Computed values

NaTlS2O6 [R3m] by a learned potential, harmonic, at constant volume, on a structure that the potential relaxed and DFT didn't => harmonic heat capacity at 298 K by a learned potential 174 J/(mol K)
monoclinic Cr2F15Li9 [Cm] by harmonic phonons (r2SCAN+U, with PBEsol+U's Born charges) => r2SCAN+U top-to-bottom frequency ratio of the first phonon gap (1 if gapless) 1, E_ZPE (r²SCAN+U) 61.6 meV per atom, lattice vibrational entropy at 298 K from r²SCAN+U harmonic phonons 484 J/(mol K), CV at 298 K (harmonic, r²SCAN+U) 517 J/(mol K)